First-principles data

* tetragonal Ta2CN (I41/amd), (101) face: r2SCAN E_vac − EF 3.2 eV
* tetragonal ordered Hf0.8Zr0.2N (I4/m), (310) face: r2SCAN E_vac − EF 2.1 eV
* monoclinic Zn3Mn3O8 (C2/m), (11-1) face, terminated by Zn over 2 O: r2SCAN E_vac − EF 4.2 eV
* tetragonal Ti4CoGe3 (I4/mcm), (101) face, 11.0-Å-thick slab: r2SCAN E_vac − EF 4.0 eV